Task: estimate the r²SCAN result for IrPt4Cu3 (I4/mmm).
Answer: energy above hull (E$_{hull}$) 50 meV per atom, cohesion energy 5.29 eV per atom, DOS at the Fermi level 0.51 per eV per atom, unenhanced Sommerfeld coefficient γ 9.68 mJ/(mol K²), density 17.49 g/cc and formation enthalpy with spin-orbit coupling -0.091 eV per atom

Task: estimate the r²SCAN result for orthorhombic CaCu$_2$GaAl (Imm2, no. 44).
Answer: energy above hull (E$_{hull}$) 98 meV per atom, cohesion energy 3.54 eV per atom, DOS at the Fermi level 0.45 per eV per atom, unenhanced Sommerfeld coefficient γ 5.25 mJ/(mol K²) and density 5.01 g/cc

Task: estimate the r²SCAN result for LiZrPd (P4/nmm).
Answer: energy above hull (E$_{hull}$) 0.0 meV per atom, cohesion energy 4.26 eV per atom, DOS at the Fermi level 0.38 per eV per atom, unenhanced Sommerfeld coefficient γ 2.70 mJ/(mol K²) and density 6.46 g/cc

Q: What does r²SCAN give for orthorhombic SrCaAuSi$_3$ (Fmmm, no. 69)?
A: The energy above hull (E$_{hull}$) is 11 meV per atom, the cohesion energy is 4.23 eV per atom, the DOS at the Fermi level is 0.12 per eV per atom, the unenhanced Sommerfeld coefficient γ is 1.74 mJ/(mol K²), the density is 5.04 g/cc and the formation enthalpy with spin-orbit coupling is -0.692 eV per atom.